Crystal & Space group & Theory & ωp [eV] & Root-mean-square Fermi velocity [×10⁵ m/s] & λ × ρ0 [×10⁻¹⁶ Ω m²] & ħω_p,min [eV] & Largest principal value of ωp [eV] & ρ0λ along the best axis [×10⁻¹⁶ Ω m²] \\
\hline
Sc5Mo2C7 & Cmmm & r2SCAN meta-GGA & 2.42 & 3.91 & 35.5 & 1.30 & 2.90 & 26.5 \\